DFT results

hybrid DFT (HSE06) run on monoclinic Ag3F8 (P21/c) finished: electronic permittivity = 3.43, refractive index = 1.85, birefringence = 0.476, reflectance below the gap = 0.089, electronic polarisability = 16.0 Å³ per formula unit
DFT (r2SCAN) run on orthorhombic Ca3Ni4Si4 (Immm) finished: absorption of a small sphere in water (400 to 700 nm) = 27 μm²/μm³, absorption of a small sphere in water (700 to 1350 nm) = 7.0 μm²/μm³
r2SCAN + SOC run on CdAl4Sb4S (R3m) (remark: The undoped crystal's own electrons and holes change the coefficient by 10 μV/K or more up to 10¹⁸ per cm³ at 900 K, and the second set's often at heavier doping and lower temperature too. Those values hang on the gap, and on giving electrons and holes the same relaxation time. r2SCAN usually makes a gap too narrow. HSE06 gives these bands a gap of 1.14 eV) finished: undoped conductivity over relaxation time (600 K) = 0.00076 ×10¹⁸ per Ω m s, undoped conductivity over relaxation time (900 K) = 0.019 ×10¹⁸ per Ω m s
DFT (r2SCAN) run on tetragonal ScMgZrAg (P4mm) finished: resistivity times mean free path along worst axis = 24.1 ×10⁻¹⁶ Ω m²
DFT (r2SCAN) run on CaAuZn2Sn (I4mm) finished: unscreened plasma energy of free electrons = 6.06 eV, least unscreened plasma energy over polarisations = 5.64 eV, lowest plasmon = 11.60 eV, sunlight absorbed by an opaque piece = 39 %, daylight through a 10 nm film = 23 %, width of hyperbolic range = 0.00 eV
r2SCAN shifted to the HSE06 gap run on NaGaWO5 (C2/c) finished: refractive index at long wavelengths = 2.04, electronic permittivity = 4.14, refractive index at 589 nm = 2.11, birefringence at long wavelengths = 0.037, birefringence at 589 nm = 0.050, Abbe number = 20
DFT (r2SCAN) run on monoclinic MoO3 (molybdic oxide) (Pc) (remark: signs depend on the cell's orientation) finished: Pockels coefficient (r13) = 5.39 pm/V, Pockels coefficient (r53) = -4.63 pm/V, Pockels coefficient (r42) = -2.64 pm/V, Pockels coefficient (r51) = -1.97 pm/V
r2SCAN+rVV10 run on monoclinic PdP2S6 (C2) finished: shear modulus = 17.6 GPa, Young's modulus = 44.0 GPa, Poisson ratio = 0.25, density = 3.19 g/cm³, hydrostatic bulk modulus = 24.7 GPa, universal anisotropy index = 5.0
r2SCAN+U shifted to the HSE06 gap run on triclinic GaTiF6 (P-1) finished: refractive index at 589 nm (at 49° from b) = 1.50, refractive index at 589 nm (at 44° from b) = 1.50, refractive index at 589 nm (at 24° from c) = 1.51
DFT (r2SCAN) run on tetragonal MgLa2Zn3Al4 (P-4m2) finished: lattice constant a = 4.342 Å, lattice constant c = 11.03 Å, density = 4.840 g/cm³, mean distance to the nearest neighbour = 2.719 Å
G0W0@r2SCAN run on monoclinic K2CdSiS4 (C2) finished: computed band gap by G0W0 = 4.50 eV
r2SCAN+U run on monoclinic Mn3OF5 (C2/m) finished: gap slope with pressure = -39.0 meV/GPa, computed gap slope with log volume = 3.82 eV, computed least direct gap slope with log volume = 3.56 eV, log moment slope with log volume = 0.08, hydrostatic bulk modulus = 98.0 GPa
DFT (r2SCAN) run on monoclinic PdZn2 (C2/c) finished: elastic constant (C46) = -9.1 GPa
r2SCAN and r2SCAN+rVV10 run on tetragonal In2Se3 (indium sesquiselenide) (I41md) finished: electronic permittivity = 5.26, ionic permittivity = 2.91, refractive index = 2.29, birefringence = 0.068, reflectance below the gap = 0.154, electronic polarisability = 23.3 Å³ per formula unit; vs measured: In2Se3 (phase not stated): electronic permittivity = 9.53
r2SCAN+rVV10 run on trigonal GdSiI (P-3m1) finished: barrier to sliding = 1.16 meV/Å², barrier to sliding, at the harder gap if there are two = 1.16 meV/Å²
hybrid DFT (HSE06) run on monoclinic Ga4SiO8 (C2/m), Sn at the Ga position, atomic position 4i: 0.24, 0, 0.64 (remark: further charges may be stable) finished: transition level above valence band (+1/0) = 4.55 eV, transition level below conduction band (+1/0) = 0.04 eV
r2SCAN shifted to the HSE06 gap run on Ba3In2WO9 (P-3m1) finished: refractive index at long wavelengths = 2.07, electronic permittivity = 4.30, refractive index at 589 nm = 2.13, birefringence at long wavelengths = 0.005, birefringence at 589 nm = 0.004, Abbe number = 28
r2SCAN+rVV10 run on F-43m TiPtGe(110) on Pn-3m Cu2O(110) finished: shortest distance across = 1.93 Å
DFT-PBEsol run on monoclinic Sc5GaN6 (C2/m) finished: hole mass (harmonic mean over directions) = 0.391 m_e
DFT (r2SCAN) run on Nb3Ni20B6 (Fm-3m) finished: formation energy = -0.4 eV/atom
DFT (r2SCAN) run on orthorhombic La2AlSi (Pmc21) finished: field gradient Vzz (Al) = 1.22 ×10²¹ V/m², field gradient's asymmetry (Al) = 0.92, quadrupole coupling size (Al) = 4.33 MHz, field gradient Vzz (Si) = -1.26 ×10²¹ V/m², field gradient's asymmetry (Si) = 0.72
HSE06 + SOC run on ZnO/Mg0.0625Cd0.125Zn0.8125O interface, coherently strained to (10−10)-oriented ZnO finished: electron barrier from the first layer into the second = -0.193 eV, computed first layer's gap = 2.471 eV, computed second layer's gap = 2.249 eV
hybrid DFT (HSE06) run on monoclinic Sr7CaMn5Ti3O24 (Cm) finished: sizes of the largest moments within atomic spheres (Mn) = 2.58 μB
r2SCAN with HSE06 band edges run on PdZr electrode on ZrO2 (remark: a learned potential made the glass; doubtful) finished: hole barrier = 4.096 eV
DFT (r2SCAN) run on Ta4AlC3 MAX phase finished: plasma energy (a) = 3.7 eV, plasma energy (c) = 3.0 eV
G0W0+BSE run on C2Br4S2 (P21/c), on the lattice of C2Cl4S2 finished: binding energy of the lowest direct exciton = 0.921 eV, refractive index at 589 nm with excitons = 2.305
DFT (r2SCAN) run on amorphous Zr2Al2O7, Ta on Zr's site, mean over sites (remark: the same calculation in HSE06 failed its lab check; a learned potential made the glass) finished: transition level above valence band (+1/0) = 3.54 eV, transition level above valence band (0/-1) = 3.98 eV, transition level above valence band (+1/-1) = 3.76 eV
DFT (r2SCAN) run on tetragonal DyCr4Al8 (I4/mmm) finished: elastic constant (C11) = 236 GPa, elastic constant (C12) = 29.4 GPa, elastic constant (C13) = 41.5 GPa, elastic constant (C33) = 190 GPa, elastic constant (C44) = 88.6 GPa, elastic constant (C66) = 75.2 GPa
r2SCAN+U run on CoB4O7 (Cmcm) finished: mean Bader charge (Co) = 1.47 e, mean Bader charge (B) = 2.44 e, mean Bader charge (O) = -1.60 e
DFT (r2SCAN) run on La2MgPt4Sb3 (P-4m2) finished: unscreened plasma energy of free electrons = 3.74 eV, least unscreened plasma energy over polarisations = 3.39 eV, lowest plasmon = 13.50 eV, sunlight absorbed by an opaque piece = 49 %, daylight through a 10 nm film = 33 %, width of hyperbolic range = 0.00 eV
DFT-PBEsol run on cubic LiHfRhGe (F-43m) finished: volume = 15 Å³/atom
BLYP run on tetragonal TiCoPtGa (I-4m2) (remark: without LO-TO splitting) finished: highest zone-center phonon frequency = 245 cm-1